First-principles data

1. ThFe₄Sm₃O₁₂ [P1, triclinic]: HSE unit cell volume 237.4 Å³, number of atoms in the cell 20